{"compound": "W5B21", "space_group": "P63/m", "method": "AM05", "remark": "in the model cell's axes, which needn't be the real crystal's", "elastic constant C11 [GPa]": 635, "elastic constant C12 [GPa]": 117, "elastic constant C13 [GPa]": 156, "elastic constant C33 [GPa]": 561, "elastic constant C44 [GPa]": 274, "elastic constant C66 [GPa]": 259}